Calculations on Se vacancy in Tb3ONSe2 [C2/m] (site 4i at 0.37 0 0.53, in the growth that favours it most) with r2SCAN with HSE06 band edges (remark: further charges may be stable) yield a defect formation energy of the +2 charge state for E_F at the valence band edge of -2.17 eV and a defect formation energy of the 0 charge state for E_F at the valence band edge of 1.74 eV.
With DFT-PBEsol, we obtain for Sc2ZrMg [Pmm2] a lowest zone-centre optic mode frequency (negative when imaginary) of 100.7 cm^-1, a total EPC strength λ of 0.583 and an electronic mean free path ℓ at 300 K of 2.051 nm.
With PET-OMat-S (machine-learned potential), we obtain for Mn2FePtNi2 [P3m1] a ΔH_f of -0.05 eV per atom.
With DFT-r2SCAN, we obtain for Rb2Pb2PAs [P3m1] a directional harmonic mean hole mass ⟨1/m_h*⟩⁻¹ of 0.458 m0, an arithmetic mean of the Voigt and Reuss shear moduli of 14.49 GPa, a polycrystalline Young's modulus (Hill) of 36.28 GPa, a c11 of 47.36 GPa and a c12 of 16.51 GPa.
Calculations on RbMnZrF7 [Cmcm] with r2SCAN+U yield a rubidium 4p occupation number per atom of 6.0, an occupied Rb 4p band centre relative to the VBM of -8.65 eV, a manganese 3d occupation number per atom of 5.1, an occupied Mn 3d band centre relative to the VBM of -1.23 eV, a zirconium 4d occupation number per atom of 1.5 and an occupied Zr 4d band centre relative to the VBM of -4.91 eV.
Calculations on the cubic silicon (110)/tetragonal copper gallium diselenide (110) heterojunction with r2SCAN+rVV10 with dielectric-dependent hybrid r2SCAN band edges yield a valence band step from CuGaSe2 to Si of 0.16 eV.
Calculations on RhIn3 [P42/mnm] with DFT-r2SCAN yield a plasma frequency of 2.6 eV, a Fermi-surface rms of the electron group velocity of 0.55 ×10⁶ m/s, a N(E_F) for both spins of 0.19 per eV per atom, an EPC constant λ of 0.42, a transport EPC parameter of 0.43 and a median phonon energy weighted by α_tr²F(ω)/ω of 7.2 meV.
With DFT-r2SCAN, we obtain for Y5Ni2Ge [I4/mcm] a Ni–Ni nearest-neighbor distance of 2.69 angstrom, an Y–Ni nearest-neighbor distance of 2.86 angstrom and an Y–Ge nearest-neighbor distance of 3.17 angstrom.
Calculations on Ti3IrCo2 [P4/mmm] with PET-OMat-S (machine-learned potential) yield a bulk modulus B of 167 GPa.
With DFT-r2SCAN, we obtain for FePt4 [C2] an average Bader volume of Fe of 9.8 Å3 and an average Bader volume of Pt of 16.2 Å3.
With DFT-r2SCAN, we obtain for CoGa2Al6 [P-62m] a (1/ρ)(dρ/dT) at 300 K of 0.35 % per K, an electrical resistivity at 77 K of 4.1 μΩ-cm, a lowest 8 nm nanowire resistivity among the three axes at 300 K of 21 μΩ-cm, a current-weighted MFP at 300 K of 8.1 nm, a transport relaxation time τ_tr (Drude model, 300 K) of 5.8 fs and an electronic thermal conductivity κ_e at 300 K estimated using the Wiedemann-Franz law of 36 W m⁻¹ K⁻¹.
With DFT-r2SCAN, we obtain for Er2FeSi2 [C2/m] a principal EFG component V_zz at the Fe site of 3.19 ×10²¹ V/m² and a η_Q(Fe) of 0.89.